Simulation summary

crystal  symmetry  method  remark  result
tetragonal CdHg  P4/mmm  DFT (r2SCAN)  -  total magnetic moment 0.00 μB/formula unit
orthorhombic Fe3Pd5  Pmm2  PW91  another spin order may be lower  total magnetic moment 10.47 μB per formula unit
cubic GeHNi3  Pm-3m  r²SCAN+rVV10  the magnetic order is undecided  magnetic moment 0.16 μB per formula unit
monoclinic NNi2Sc6  P2_1/c  DFT (r2SCAN)  -  total magnetic moment 0.00 μB/formula unit
tetragonal Au4CsCu4  P4/mmm  DFT-PBE  -  net moment 0.00 μB/formula unit
Zr6FeIn5  Immm  DFT (r2SCAN)  another spin order may be lower  total magnetic moment 1.94 μB per formula unit
rhombohedral AlMoO7P  R3  r²SCAN+rVV10  -  net moment 0.00 μB/formula unit
triclinic I2Li2O8  P1  DFT-PBEsol  -  total spin moment 0.00 μB per formula unit
NaBI4  Cmcm  r²SCAN+rVV10  -  net moment per formula unit 0.00 μB
rhombohedral CCrHfN  R3m  vdW-DF-cx  another spin order may be lower  total magnetic moment 2.39 μB/formula unit
tetragonal AlCr6Si  P4/mmm  r²SCAN-L  doubtful; another spin order may be lower  total spin moment 4.97 μB/formula unit
rhombohedral FeI3  R-3  PBEsol+SOC  other calculations of this phase find no net moment  net moment per formula unit 4.49 μB
tetragonal BBiOV  P4/nmm  MS2  another spin order may be lower  net moment per formula unit 1.88 μB
CdCrF6  R-3  r²SCAN+rVV10  -  total magnetic moment 2.0 μB/formula unit
tetragonal BaMgSi  P4/nmm  DFT-PBEsol  -  net magnetic moment 0.00 μB/formula unit
tetragonal BaH2N2Ra  P4mm  DFT-PBEsol  -  total spin moment per formula unit 0.00 μB
trigonal CCr3N3Zr  P3m1  DFT-PBE  another spin order may be lower  magnetic moment 0.88 μB/formula unit
rhombohedral F6KLiMn2  R3  r²SCAN+U  -  net moment per formula unit 0.00 μB
hexagonal CCaFKO3  P-6m2  DFT (r2SCAN)  -  total magnetization 0.00 μB per formula unit
MnPtAgPb  F-43m  DFT-PBEsol  another spin order may be lower  net magnetic moment 4.27 μB/formula unit
orthorhombic SiTa6  Cmmm  DFT (r2SCAN)  -  total spin moment per formula unit 0.00 μB
trigonal MgMnTe2  P-3m1  SCAN  not the ground state  magnetic moment 5.0 μB per formula unit
orthorhombic Li2NiO4Si  Fmm2  r²SCAN+U  -  net magnetic moment 0.00 μB/formula unit
tetragonal HoTm  P4/mmm  DFT (r2SCAN)  4f moments left out  magnetic moment 0.00 μB/formula unit
orthorhombic Ir3Si5Y2  Ibam  DFT (r2SCAN)  -  total magnetization 0.00 μB per formula unit
hexagonal Fe3MnZr2  P6_3/mmc  DFT (r2SCAN)  -  total magnetization 7.33 μB per formula unit
tetragonal Ag2CeGa2  I4/mmm  DFT (LDA)  another spin order may be lower  magnetic moment 0.67 μB/formula unit
orthorhombic Cr2O8VW  Immm  r²SCAN+U  -  total magnetic moment per formula unit 7.00 μB
tetragonal DyO4V  I4_1/amd  hybrid DFT (HSE06)  other calculations of this phase find no net moment  total magnetization 5.00 μB per formula unit
trigonal O4Sr5  P-3m1  DFT (r2SCAN)  -  magnetic moment 0.04 μB per formula unit
half-Heusler AuSnY  -  DFT (r2SCAN)  -  total magnetization 0.00 μB per formula unit
orthorhombic Cs4P3Ta  Immm  r²SCAN+rVV10  -  total magnetic moment per formula unit 0.00 μB